DFT results

Compound & Symmetry & Method & Result \\
\hline
LaEuAl$_{2}$O$_{6}$ & Imm2 & r2SCAN meta-GGA & unit cell volume (20 atoms) 213.2 Å³ \\
KAuC$_{2}$ & P4$_{2}$/mmc & DFT (PBEsol) & unit cell volume 195.1 Å³; number of formula units Z 2 \\
tetragonal LaSeF & - & r2SCAN meta-GGA & unit cell volume 123.7 Å³; number of atoms in the cell 6 \\
MnFe$_{2}$Co$_{3}$Ni$_{4}$ & Pmm2 & SevenNet-0 (machine-learned potential) & unit cell volume 107.7 Å³; number of formula units Z 1; volume per atom 10.77 Å³ \\